compound & symmetry & system & method & defect formation energy [eV] \\
\hline
RuFeTe₄ & P2/m, No. 10 & neutral Te vacancy defect (Vac_Te) (4-fold site), 24-atom supercell, elemental reference states & DFT-PBEsol & 3.50 \\
Zr₃Ti₄NiSi₈ & Pm, No. 6 & neutral native Ni interstitial (Niᵢ), 32-atom supercell, elemental reference states & r²SCAN+rVV10 & -0.51 \\
La₈As₃PS₄ & R3̄m, No. 166 & neutral H interstitial defect (Hᵢ), 32-atom supercell, elemental reference states & DFT-PBEsol & 0.14 \\
perovskite NaMgH₃ & - & neutral Mg vacancy defect (Vac_Mg), Mg-rich limit & DFT (r2SCAN) & 2.84 \\